| crystal | symmetry | theory | result |
|---|---|---|---|
| monoclinic AgMo6Te6 | C2/m, No. 12 | r2SCAN+D4 | volume of the unit cell 658.1 Å³; number of formula units Z 2; volume per atom 25.31 Å³ |
| hexagonal LiAgGe2 | P-6m2, No. 187 | HSE12 | volume of the unit cell 138.5 Å³; number of formula units Z 1 |
| orthorhombic Hf5ScAu8 | Amm2, No. 38 | PET-OMAD-S (machine-learned potential) | volume of the unit cell 516.5 Å³; number of formula units Z 2 |
| hexagonal Ta2Ni3Ge | P6_3/mmc, No. 194 | r2SCAN | volume of the unit cell 158.4 Å³; number of atoms in the cell 12; volume per atom 13.20 Å³ |
| BaPdTe | I41md | r2SCAN | volume of the unit cell (12 atoms) 355.2 Å³ |
| rhombohedral CaPbSe2 | R-3m, No. 166 | r2SCAN+rVV10 | volume of the unit cell (hexagonal axes) 330.8 Å³; number of atoms in the cell 12 |
| TaIr | P4/mmm | HSEsol | volume of the unit cell 30.86 Å³; number of formula units Z 1; volume per atom 15.43 Å³ |
| orthorhombic Y6ZnGa2 | Immm, No. 71 | r2SCAN | volume of the unit cell 970.9 Å³; number of atoms in the cell 36 |